Simulation summary

- orthorhombic AgLaSrTe₂S (#63): HSE06 + spin-orbit coupling intrinsic conductivity per unit relaxation time (σ/τ) at T = 900 K 0.0010 ×10¹⁸ per Ω m s
- Nb2W2CN2 (P1): PET-MAD-S 1.6 (machine-learned potential) volume per atom 11.6 Å³/atom
- MgCu2-type Al₂Sr: DFT-r2SCAN plasma energy ħω_p 5.3 eV, rms Fermi velocity 0.76 ×10⁶ m/s, spin-summed Fermi-level DOS 0.45 per eV per atom, λep 0.44, electron–phonon transport coupling constant λtr 0.44, λtr-weighted median phonon energy 24 meV
- V6GeSi (Pm-3), (210) surface: DFT-r2SCAN workfunction 4.35 eV
- triclinic Eu(H₂PO₄)₂·H₂O (#2): DFT-HSE06 computed Eg (direct) 2.66 eV
- Ti2TaSn (Fm-3m), (210) surface: DFT-r2SCAN workfunction 3.77 eV
- orthorhombic Mg₈Au₂In₃ intermetallic (#65): DFT-r2SCAN volume-normalised absorption cross-section of a small spherical particle in water over 400–700 nm 14 μm²/μm³, volume-normalised absorption cross-section of a small spherical particle in water over 700–1350 nm 3.3 μm²/μm³
- rhombohedral BaSr₂Mg₂In₂ intermetallic (#166): DFT-r2SCAN mean atoms-in-molecules (AIM) charge on Ba 1.20 e, mean atoms-in-molecules (AIM) charge on Sr 1.21 e, mean atoms-in-molecules (AIM) charge on Mg 0.98 e, mean atoms-in-molecules (AIM) charge on In -2.79 e
- triclinic Ni₂Pt₃ intermetallic (#2), (001) surface, slab: large: DFT-r2SCAN H adsorption energy (r2SCAN) -0.36 eV, S adsorption energy (r2SCAN) -1.02 eV, hydrogen adsorption energy minus sulfur adsorption energy with the r2SCAN meta-GGA functional 0.67 eV
- monoclinic TlCu₂O₁₀Se₂ (#12): DFT-r2SCAN E_form -0.55 eV atom⁻¹
- ScCsSe2 (R-3m): SCAN+rVV10 volume per atom 28.9 Å³/atom
- Mg2In2Te5 (P-3m1): r2SCAN+rVV10 and r2SCAN wavenumber ν̃ of the most intense IR line 189 cm^-1, absolute infrared intensity of the most intense band 1249 km/mol, sum of IR intensities 2332 km/mol, highest polar LO phonon frequency 235 cm^-1